DFT results

With r2SCAN+rVV10, we obtain for Ba5Ag2N (space group Fmmm) a nearest-neighbour Ba–N distance of 2.70 Å and a dNN(Ag–Ag) of 3.09 Å. With r2SCAN+rVV10, we obtain for C9H18Cl2N6OS (space group P-1) a nearest-neighbour H–O distance of 0.98 Å, a nearest-neighbour H–N distance of 1.01 Å, a nearest-neighbour C–H distance of 1.09 Å, a nearest-neighbour C–N distance of 1.30 Å, a dNN(C–C) of 1.40 Å and a nearest-neighbour C–S distance of 1.73 Å.